Fe6RhSi in P4/mmm
functional: r2SCAN meta-GGA
L* value: 81
colour parameter a*: 1
b* value: 5
chroma in the CIE L*a*b* colour space: 5

Li2SrMnCl6 in R3
functional: r2SCAN+U
effective mass of holes in the a–b plane: 11 mₑ
effective mass of holes in the c direction: 9.7 mₑ

Ta2Ru in I4/mcm
functional: HSE06 hybrid DFT
calculated energy band gap: 0.00 eV

SrVO3 in P4/mbm
functional: r2SCAN+U
formation energy: -2.95 eV atom⁻¹

Fm-3m Ca(100) on Im-3m Nb(110)
functional: r2SCAN+rVV10
W_sep: 1.81 J/m2
closest atomic contact across the interface: 3.06 Å
work function difference (Ca minus Nb): -1.86 eV

La3Cu2Ge4 in P-62m
functional: r2SCAN meta-GGA
imaginary part of the interband dielectric function averaged over 800–2500 nm: 22.4
spectrally averaged (700–1350 nm) volume-normalised absorption of a small nanosphere in water: 4.3 μm² per μm³
spectrally averaged (400–700 nm) volume-normalised absorption of a small nanosphere in water: 14.7 μm² per μm³

SrRuOsO6 in P312, temp. 600 K
functional: r2SCAN meta-GGA
third- to second-order force ratio F_3/F_2 in percent at classical thermal displacements: 24
percent 4-phonon contribution to τ⁻¹ of heat-carrying phonons: 9
off-diagonal contribution to lattice thermal conductivity in percent: 12

Ti3Ta2N4 in P-3m1
functional: r2SCAN meta-GGA
shear modulus: 154 GPa
elastic modulus: 393 GPa

KNaBi2Cl8 in P2/m
functional: r2SCAN+rVV10
electron m* (∥ b): 0.30 mₑ
electron effective mass along the c axis: 2.1 mₑ
conduction-band effective mass along the bc-plane normal: 34 mₑ

CuMg2GaS4 in I-42m, CB electrons
functional: r2SCAN + spin-orbit coupling
(PF/τ)_max (300 K): 3.2 ×10¹⁰ W/(m K² s)
(PF/τ)_max (600 K): 11 ×10¹⁰ W/(m K² s)
(PF/τ)_max (900 K): 24 ×10¹⁰ W/(m K² s)

LiBaAl3N4 in P42/m
functional: an estimate of Ce³⁺'s light (r2SCAN+U ΔSCF and a learned potential's force constants)
estimated ΔE_Stokes(Ce³⁺): 0.08 eV
estimated FWHM of each of the two Ce³⁺ emission bands at 300 K: 124 meV

Bi4Sb2S9 in C2/c
functional: r2SCAN+rVV10
valence-band separation E_v1 − E_v2: 0.00 eV

Ag2Au8Al3 in Cmmm
functional: r2SCAN meta-GGA
unscreened plasma energy of the conduction electrons: 6.31 eV
minimum unscreened ħω_p over polarizations: 5.63 eV
LSPR quality factor −ε′/ε″ (λ = 633 nm): 1.7
solar absorptance α_s (opaque): 22 %
luminous transmittance of a 10 nm thick film: 33 %
spectral width of the hyperbolic regime: 0.00 eV

SrAg2SnO4 in C2/c
functional: r2SCAN meta-GGA
formation energy: -1.55 eV atom⁻¹

TiHf2NbC4 in Pmm2
functional: r2SCAN meta-GGA
mass density: 9.771 g/cm3
average nearest-neighbor distance ⟨d_NN⟩: 2.236 Å
unit-cell parameter a: 3.198 Å
length of lattice vector b: 4.529 Å
c lattice constant: 6.403 Å
average distance from the Hf site to its 6 nearest neighbors: 2.285 Å

La3As2 in R-3m
functional: r2SCAN+rVV10
band center ε_4p − E_F of occupied As states: -2.37 eV

MnIr2Ge in Fm-3m
functional: vdW-DF2
remark: without LO-TO splitting
maximum zone-center phonon frequency (no LO-TO splitting): 203 cm^-1

Sn2TiS3Se3 in P3m1
functional: HLE16
directional harmonic mean hole mass ⟨1/m_h*⟩⁻¹: 1.206 mₑ

La6Al2NO in Fm-3m
functional: DFT-LDA
formation energy: -1.19 eV atom⁻¹

SrCaN in C2/m
functional: r2SCAN+rVV10
ρλ along the worst axis: 307 ×10⁻¹⁶ Ω m²

YAlSe3 in P21/c, (100) surface
functional: r2SCAN meta-GGA
surface formation energy: 0.19 J/m2

Ni3Si in Pm-3m
functional: RPBE
G (polycrystalline average): 97.9 GPa
polycrystalline Young's modulus E: 252 GPa
Poisson coefficient ν in the isotropic approximation: 0.288
elastic modulus C11: 291 GPa
elastic modulus C12: 153 GPa
elastic modulus C13: 153 GPa
experimental value: Young's modulus 139.3 GPa

La3Au9Sn2 in Immm
functional: r2SCAN meta-GGA
unscreened plasma energy of the conduction electrons: 3.49 eV
minimum unscreened ħω_p over polarizations: 2.90 eV
lowest volume plasmon energy E_p: 11.58 eV
LSPR quality factor −ε′/ε″ (λ = 633 nm): 0.61
solar absorptance α_s (opaque): 35 %
luminous transmittance of a 10 nm thick film: 31 %

Mg3AlGaO6 in R3m
functional: r2SCAN50+SOC
calculated smallest direct gap: 8.233 eV

CsK2AcI6 in R3
functional: r2SCAN+rVV10
VBM-referenced center of mass of the occupied Ac 5f partial DOS: -1.29 eV
occupation n_5p per I atom: 5.5
VBM-referenced center of mass of the occupied I 5p partial DOS: -0.67 eV

C10H8Cl2Fe in C2/c, Fe-57 Moessbauer spectrometry
functional: r2SCAN+rVV10
Fe isomer shift δ (vs. α-Fe): 0.40 mm/s
electric quadrupole splitting at the iron nucleus: 1.99 mm/s
principal component of the electric field gradient at the iron site: 12.0 ×10²¹ V/m²
electric field gradient asymmetry η at the iron nucleus: 0.03

SrPbNb2O8 in C2/m
functional: DFT (PBEsol)
Debye temperature from elastic constants: 274.9 K

VW2MnB4 in Pmm2
functional: r2SCAN meta-GGA
manganese site moment: 2.57 μB

MnInHfS3 in Cmcm
functional: HSE06 hybrid DFT
calculated energy band gap: 0.00 eV

GeSi15 in P1
functional: r2SCAN meta-GGA
C24: -3.3 GPa
C25: 5.2 GPa
C26: 6.6 GPa
C34: 8.3 GPa
C35: 3.2 GPa
C36: 4.1 GPa

Hf3Rh2Ga3 in P-62m
functional: r2SCAN meta-GGA
density of states at the Fermi level with spin-orbit coupling: 0.45 per eV per atom

C6H3N2SBr in P-1, hydrogen vacancy, 2i site at (0.16, 0.39, 0.13)
functional: r2SCAN+rVV10 with HSE06 band edges
remark: further charges may be stable
0–0 transition energy for hole capture starting from charge state -1: 3.01 eV
d_FC (hole capture, initial charge state -1): 0.94 eV
mean phonon energy ħω for hole capture at q = -1: 44 meV
crossing-point barrier for nonradiative multiphonon hole capture by the center in charge state -1: 1.15 eV
luminescence band maximum for radiative capture of a hole by the defect with charge -1: 2.08 eV
free-to-bound emission linewidth at 300 K (hole capture in charge state -1): 0.58 eV